formula; symmetry; system; functional; remark; result
C20H8NiS12; P-1; -; r2SCAN+rVV10; -; "R at λ = 450 nm 17 %; R at λ = 550 nm 17 %; R at λ = 633 nm 15 %; R at λ = 650 nm 14 %"
CuP2Zr; P4/nmm; -; r2SCAN meta-GGA; -; "C11 242 GPa; C12 84.7 GPa; C13 97.5 GPa; C33 223 GPa; C44 63.2 GPa; C66 77.2 GPa"
Mo2B/InP(110); -; -; r2SCAN with HSE06 band edges; this method failed its lab check; "electron injection barrier 0.31 eV; hole injection barrier 1.03 eV"
SnTi6Zn; Pm-3; neutral Zn monovacancy, 32-atom cell, from the pure elements; r2SCAN meta-GGA; -; formation energy 3.6 eV